Simulation summary

We ran MACE-MPA-0 (machine-learned potential) on the (100) surface plane of CdMg$_{5}$O$_{6}$ (C2/m, monoclinic) (4.6 Å film) and found that its specific surface energy is 2.2 J m⁻². When the (100) surface plane of NaCl-type mercuric telluride is calculated with DFT-PBE, the specific surface energy is 0.1 J m⁻². When the (010) surface plane of AlAsIn$_{2}$Sb$_{2}$ (Imm2, orthorhombic) (6.6 Å film) is calculated with PET-OMAD-S (machine-learned potential), the specific surface energy is 0.5 J m⁻². We ran DFT-PBE on the (110) surface plane of GeO$_{4}$Si (I4$_{1}$md, tetragonal) (4.3 Å film) (remark: doubtful: it includes the strain energy of another functional's geometry) and found that its specific surface energy is 0.8 J m⁻². When the (100) surface of CsPaO3 (Pm-3m) (another cut) is calculated with r2SCAN+rVV10 (remark: may be polar), the specific surface energy is 1.4 J m⁻². We ran r2SCAN+rVV10 on the (100) surface plane of Ag$_{2}$InSc (Fm$\bar{3}$m, cubic) and found that its specific surface energy is 1.5 J m⁻². We ran DFT-r2SCAN on the (310) surface plane of Be$_{2}$MgO$_{3}$ (Cmc2$_{1}$, orthorhombic) and found that its specific surface energy is 1.4 J m⁻². We ran DFT-r2SCAN on the (001) surface plane of niobium arsenide (I4$_{1}$md, tetragonal) and found that its specific surface energy is 2.1 J m⁻².